Simulation summary

Experimentally, TeZn (F-43m) has a refractive index of 2.76 (at 1240 nm, 298 K). HSE06, on the structure from r2SCAN+rVV10, of the electrons alone, at long wavelengths gives wurtzite TeZn in P6_3mc a n (HSE06) of 2.682 and a Δn (HSE06) of 0.030.